Calculated properties

At the GLLB-SC level, HfPt2S6 (space group #12) shows a harmonic average of the effective mass of holes over crystal directions of 0.859 m_e.
According to r²SCAN, Nb4N5 on BAs(110) has an areal energy density of the interface of 1.87 J m⁻².
According to r²SCAN, O6Pb2Pt (space group #58) has a formation energy relative to the convex hull of 18 meV per atom, a cohesive energy (E_coh) of 4.02 eV per atom, a crystallographic density D_x of 9.39 g/cc and a formation energy with SOC of -0.828 eV per atom.
At the r²SCAN level, RhGaGe (space group F-43m) shows an interband imaginary permittivity ε″ at 3 eV of 15 and an interband imaginary permittivity ε″ at 5 eV of 5.1.
According to PET-OMat-S (machine-learned potential), AuF6Ni (space group #143) has a VRH shear modulus G of 17.14 GPa, an E_Hill of 41.08 GPa, a highest Γ-point phonon frequency of the simulation cell of 533.4 cm^-1, an energy relative to the R-3 ordering of 21.15 meV per atom, a polycrystalline Poisson's ratio ν (Hill average) of 0.198 and a longitudinal sound speed in the polycrystalline material of 2.868 km s⁻¹.
At the r²SCAN level, Sc6SiSn2 (space group #189) shows a ΔH_f of -0.68 eV per atom.
At the r2SCAN+rVV10 level, Si38H35N27 glass (2.098 g/cm3) (remark: a learned potential made the glass) shows an average Born dynamical charge of hydrogen of -0.44 e, an average Born dynamical charge of nitrogen of -2.52 e and an average Born dynamical charge of silicon of 2.20 e.
At the r²SCAN level, O6PuSrY (space group #163) shows a hole effective density of states (Nv) at 300 K of 1.6e+20 per cm³, a spacing between the uppermost valence band and the next one of like spin of 0.07 eV and a ΔE to VB top of opposite spin of 0.12 eV.
At the r2SCAN+rVV10 level, the Vac_Te⁰ defect (site 1 of 4) in Mo3S4Te4W (space group #8) (relative to the pure elements, supercell of 24 atoms) shows an energy of formation of 2.29 eV.
According to r2SCAN+SOC, Au2Cs2KP2Rb (space group #6) has a mixing energy relative to Cs3RbAu2P2 and K3RbAu2P2 in the Pm structure of 11.76 meV per atom.
According to the study of adsorption in HSE06 (starting from r2SCAN's structures), Ca5O6Zn(131) (space group #12) has a ΔE_F* (HSE06) of 0.86 eV.
At the r2SCAN with HSE06 band edges level, the Pb_Bi defect in B4BaBi2O10 (space group #14) (site 4e, (x, y, z) = (0.27, 0.65, 0.63), μ limit with the lowest defect E_form) shows a defect formation energy of the 0 charge state for E_F at the valence band edge of 0.75 eV and a defect formation energy of the -1 charge state for E_F at the valence band edge of 2.25 eV.
According to PET-OMAD-S (machine-learned potential), PtSr2Zn (space group #123) has a ΔH_f of -0.42 eV per atom.
According to r²SCAN, AlCuHf (space group #38) has an atomic volume of 15.8 Å³ per atom.
At the HSE06 level, Ag2AlInS2Se2 (space group #5) (remark: without LO-TO splitting) shows a highest phonon wavenumber at q = 0 (without LO–TO splitting) of 424 cm^-1.
At the DD-RSH-CAM level, the Si_B defect in B5O12Tm3 (space group #53) (site multiplicity 4, Wyckoff letter h, frac. coords 0 0.46 0.85) (remark: 4f levels left out) shows a (-/+) transition level above the valence band of 7.69 eV and a (-/+) transition level below the conduction band of 1.25 eV.
At the r²SCAN level, In14SnBi (space group P4/mmm) shows a bare Drude plasma energy of 7.53 eV, a lowest bare plasma energy over all polarisations of 7.23 eV, a lowest bulk plasmon energy of 11.20 eV, a −Re(ε)/Im(ε) at a wavelength of 633 nm of 1.9, a solar absorptivity of the opaque material of 12 % and a daylight transmission at 10 nm thickness of 14 %.
At the r²SCAN level, AgBa2O4 (space group #139) (remark: metallic, and in good metals electrons carry most of the heat) shows an electronic heat conductivity λ_e at 300 K by the Wiedemann–Franz–Lorenz law of 26 W m-1 K-1, a ratio of bulk to shear moduli (K/G) of 2.05, a speed of sound (longitudinal) of 5.04 km s⁻¹, a shear wave velocity of 2.74 km s⁻¹, a v_m of 3.06 km s⁻¹, a T_D of 360 K and a κ_ph,min of 0.92 W m-1 K-1.
At the PET-OMAD-S (machine-learned potential) level, Cs3Rb5S4 (space group Pm) shows a lowest zone-center optical phonon frequency (negative if imaginary) of 28.10 cm^-1.
According to r²SCAN, Pt8Sn (space group I4/mmm) has a shear modulus G of 57.3 GPa, a Young's modulus of 160 GPa, a Poisson's ratio (μ) of 0.39, a crystallographic density D_x of 19.7 g/cc, a K of 252 GPa and a universal anisotropy index A^U of 0.47.
At the HSE06 with spin–orbit coupling level, electrons in Rb2ZnI4 (space group P21/m) shows a maximum PF/τ at 300 K of 3.5 ×10¹⁰ W/(m K² s), a maximum PF/τ at 600 K of 9.9 ×10¹⁰ W/(m K² s) and a maximum PF/τ at 900 K of 16 ×10¹⁰ W/(m K² s).
At the r²SCAN level, Al3Ba3Ga2 (space group #63) shows a bare Drude plasma energy of 2.47 eV, a lowest bare plasma energy over all polarisations of 1.62 eV, a lowest bulk plasmon energy of 10.35 eV, a solar absorptivity of the opaque material of 51 %, a daylight transmission at 10 nm thickness of 26 % and a hyperbolic spectral bandwidth Δ(ħω) of 0.00 eV.
According to r²SCAN, Ga4ScZr (space group #71) has a zz component of the Sc electric-field-gradient tensor in its principal axis system of -2.29 ×10²¹ V/m², an EFG asymmetry parameter η at the Sc site of 0.62, a size of the Sc NMR quadrupolar coupling C_Q of 12.2 MHz, a highest Sc NQR frequency of 2.50 MHz, a zz component of the Zr electric-field-gradient tensor in its principal axis system of -4.20 ×10²¹ V/m² and an EFG asymmetry parameter η at the Zr site of 0.56.
At the MACE-MPA-0 (machine-learned potential) level, ScNbO4 (scandium orthoniobate) (space group #12) (under biaxial strain of +1.6% in the (001) plane) shows an atomic volume of 14.5 Å³ per atom.
At the r²SCAN level, TaO(PO4) (space group P4/n) (at 300 K) shows an ω at 50% κ_ph accumulation (100 nm grains) of 107 cm^-1 and an ω at 90% κ_ph accumulation (100 nm grains) of 395 cm^-1.
At the PBEsol level, Cd substituting for Al in In3AlAsSb3 (space group P3m1) (1 in 4) shows a substitution energy of 0.17 eV.
At the r²SCAN level, GdO6RuSr2 (space group #12) shows a formation energy relative to the convex hull of 6 meV per atom, a cohesive energy (E_coh) of 5.77 eV per atom and a crystallographic density D_x of 6.30 g/cc.
According to r²SCAN, Al2Cd2Ga (space group #10) has a mean Cd-site bond distance (CN = 13) of 3.090 Å.
According to r²SCAN, Au2CoLa4 (space group #12) has a K_0 of 46 GPa.
At the PBEsol level, Co4Nb8Sb3Sn (space group #8) shows a DOS within ~0.4 eV of E_F of 0.871 states/eV per atom.
At the r²SCAN level, F48NiRu8Sr7 (space group #1) shows a ΔH_f of -2.76 eV per atom.
According to r²SCAN, VGe2 (vanadium digermanide) (space group #70) has an average Bader volume per V atom of 10.4 Å3 and an average Bader volume per Ge atom of 18.3 Å3.